{"compound": "Ba2 Pt1", "space_group": "R-3m", "method": "DFT-PBEsol", "volume per atom [Å³/atom]": 42.4}